Calculated properties

formula, symmetry, functional, result
SrZnPF, P4/nmm, HSE06 hybrid DFT, unit-cell volume 147.1 Å³; number of atoms in the cell 8
BaPdBi, "P-6m2, #187", r2SCAN meta-GGA, unit-cell volume 95.34 Å³; number of atoms in the cell 3; volume per atom 31.78 Å³